Computed values

Q: What does r2SCAN give for La4Cu2Sn5 (C2/m)?
A: The interband ε2 (3 eV) is 13 and the interband ε2 (5 eV) is 8.7.

Q: What does r2SCAN give for Ir5Zn2GaB2 (No. 127)?
A: The interband ε2 (0.5 eV) is 42, the interband ε2 (0.75 eV) is 29, the interband ε2 (1 eV) is 27, the interband ε2 (1.25 eV) is 18, the interband ε2 (1.5 eV) is 17 and the interband ε2 (2 eV) is 14.

Task: estimate the r2SCAN result for VMo5Rh6 (Immm).
Answer: interband ε2 (3 eV) 28 and interband ε2 (5 eV) 10

Q: What does r2SCAN+rVV10 give for WMo3Te2Se2S4 (No. 156)?
A: The interband ε2 (0.5 eV) is 0.02, the interband ε2 (0.75 eV) is 0.07, the interband ε2 (1 eV) is 1.5, the interband ε2 (1.25 eV) is 3.0, the interband ε2 (1.5 eV) is 4.4 and the interband ε2 (2 eV) is 8.5.

Task: estimate the r2SCAN result for MgZn4Al2 (No. 139).
Answer: interband ε2 (3 eV) 10 and interband ε2 (5 eV) 1.8

Q: What does r2SCAN give for NbGaAl2 (No. 119)?
A: The interband ε2 (0.5 eV) is 11, the interband ε2 (0.75 eV) is 11, the interband ε2 (1 eV) is 11, the interband ε2 (1.25 eV) is 12, the interband ε2 (1.5 eV) is 15 and the interband ε2 (2 eV) is 25.

Task: estimate the r2SCAN result for Y2Pd9Sb (No. 123).
Answer: interband ε2 (3 eV) 19 and interband ε2 (5 eV) 9.0

Task: estimate the r2SCAN result for TaNbPt2 (No. 65).
Answer: interband ε2 (0.5 eV) 20, interband ε2 (0.75 eV) 21, interband ε2 (1 eV) 27, interband ε2 (1.25 eV) 32, interband ε2 (1.5 eV) 36 and interband ε2 (2 eV) 33

Task: estimate the r2SCAN result for Ca3Pd2In3Ge (No. 189).
Answer: interband ε2 (3 eV) 12 and interband ε2 (5 eV) 4.3

Q: What does r2SCAN give for Mg8IrBi2 (C2/m)?
A: The interband ε2 (3 eV) is 17 and the interband ε2 (5 eV) is 4.9.

Task: estimate the r2SCAN result for Ca2Rh2Sn (C2/c).
Answer: interband ε2 (0.5 eV) 46, interband ε2 (0.75 eV) 36, interband ε2 (1 eV) 29, interband ε2 (1.25 eV) 24, interband ε2 (1.5 eV) 22 and interband ε2 (2 eV) 19

Q: What does r2SCAN give for Y3AlSi3 (No. 63)?
A: The interband ε2 (0.5 eV) is 39, the interband ε2 (0.75 eV) is 17, the interband ε2 (1 eV) is 14, the interband ε2 (1.25 eV) is 17, the interband ε2 (1.5 eV) is 23 and the interband ε2 (2 eV) is 18.

Task: estimate the r2SCAN result for Mg2Zn (P6222).
Answer: interband ε2 (0.5 eV) 204, interband ε2 (0.75 eV) 111, interband ε2 (1 eV) 58, interband ε2 (1.25 eV) 36, interband ε2 (1.5 eV) 26 and interband ε2 (2 eV) 14

Task: estimate the r2SCAN result for Ba2Pd4InSn (P-3m1).
Answer: interband ε2 (0.5 eV) 30, interband ε2 (0.75 eV) 17, interband ε2 (1 eV) 13, interband ε2 (1.25 eV) 8.7, interband ε2 (1.5 eV) 6.8 and interband ε2 (2 eV) 6.7

Task: estimate the r2SCAN+rVV10 result for 1T-RhTe2 (No. 164).
Answer: interband ε2 (3 eV) 12 and interband ε2 (5 eV) 4.8

Task: estimate the r2SCAN result for Ba2Pd4AuIn3 (P-4m2).
Answer: interband ε2 (0.5 eV) 55, interband ε2 (0.75 eV) 49, interband ε2 (1 eV) 32, interband ε2 (1.25 eV) 24, interband ε2 (1.5 eV) 16 and interband ε2 (2 eV) 10